[r2SCAN+U] Sr2ScMoO6 (space group P21/c): second-order elastic constant C44 = 76.4 GPa, second-order elastic constant C55 = 86.7 GPa, second-order elastic constant C66 = 94.5 GPa, second-order elastic constant C15 = 1.4 GPa, second-order elastic constant C25 = 0.1 GPa, second-order elastic constant C35 = -8.1 GPa
[r2SCAN + SOC] BaAl₂Si₂ (space group Cmcm, orthorhombic) (remark: The undoped crystal's own electrons and holes change the coefficient by 10 μV/K or more up to 10²¹ per cm³ at 300 K, up to 10²¹ at 600 K and up to 10²¹ at 900 K, and the second set's often at heavier doping and lower temperature too. Those values, of which some even have their sign reversed, hang on the overlap, and on giving electrons and holes the same relaxation time. r2SCAN can close a real gap): intrinsic thermopower at 600 K = -5 μV K⁻¹
[G0W0@r2SCAN (with r2SCAN's spin-orbit coupling added)] Ac4AsP3 (space group Pm-3m): calculated lowest direct G₀W₀ quasiparticle gap including SOC = 0.41 eV, calculated direct QP gap minus fundamental QP gap (G_0W_0, SOC included) = 0.00 eV
[mBEEF] CaZnSbH(112̄0) surface (space group R3m, rhombohedral), 6.4 Å film: surface IP = 4.62 eV
[r2SCAN meta-GGA] Ba₂GaTaO₆ (space group Fm3̄m, cubic): Ba-projected mean phonon frequency = 123 1/cm, Ga-projected mean phonon frequency = 208 1/cm, Ta-projected mean phonon frequency = 185 1/cm, O-projected mean phonon frequency = 408 1/cm
[HSE06 hybrid DFT] CuScSb2S5 (space group Cmc21), Cu vacancy: ε(-1/0) − E_v = 0.03 eV, E_c − ε(-1/0) = 1.55 eV
[r2SCAN meta-GGA] Nb₂VFe₃ (space group P6₃/mmc, hexagonal): reflectance at 450 nm = 55 %, reflectance at 550 nm = 61 %, reflectance at 633 nm = 62 %, reflectance at 650 nm = 62 %
[r2SCAN+U] KSrTiF₆ (space group Imma, orthorhombic): valence-band separation E_v1 − E_v2 within the VBM spin channel = 0.00 eV
[r2SCAN meta-GGA] Ba3SrPd2O6 (space group C2): formation energy from the elements = -2.25 eV/atom
[DFT (PBEsol)] PbLaNaSeTe₂ (space group Cmcm, orthorhombic): min. optical phonon freq. at Γ (imag. as negative) = -34.07 1/cm
[r2SCAN meta-GGA] Co5RuGa6 (space group Cmmm): worst-axis ρ_0λ = 27.0 ×10⁻¹⁶ Ω m²
[r2SCAN with HSE06 band edges] Na₃AgO₂ (space group Ibam, orthorhombic), C-for-O substitution (C_O): zero-phonon transition energy for electron capture by the q = +1 defect = 1.25 eV, lattice relaxation energy for electron capture by the +1 charge state = 0.60 eV, mean energy of the phonons coupled to electron capture by a center of charge +1 = 101 meV, Huang–Rhys factor S (lower bound, electron capture, q = +1) = 5.9, classical NMP barrier (e⁻ capture, initial charge state +1) = 0.18 eV, luminescence band maximum for radiative capture of an electron by the defect with charge +1 = 0.66 eV
[r2SCAN meta-GGA] MgPd₈Te₂ (space group C2/m, monoclinic): formation energy from the elements = -0.37 eV/atom
[HSE06 hybrid DFT] Al5Ga3As8 (space group Pmm2): calculated minimum direct energy gap = 1.933 eV
[DD-RSH-CAM] Rb₂(C₆HO₄Cl₂)₂(C₆H₂O₄Cl₂)·6H₂O (space group P1̄, triclinic), C vacancy (V_C): ε(0/+1) − E_v = 1.18 eV, E_c − ε(0/+1) = 2.10 eV
[DFT-LDA] Mg₂Zn₅O₇ (space group C2/m, monoclinic), Al-for-Zn substitution (Al_Zn) (site 1 of 3), 1 in 15 (remark: doubtful: it includes the strain energy of another functional's geometry): substitutional energy = -2.13 eV